{"formula": "Cu4Hf2ScSi4", "sg": "Immm, orthorhombic", "xc": "r2SCAN", "conventional cell volume [Å³]": 322.7, "number of atoms in the cell": 22}
{"formula": "stannite BeCu2S4Sn", "xc": "HSE06", "conventional cell volume (16 atoms) [Å³]": 295.8, "volume per atom [Å³]": 18.49}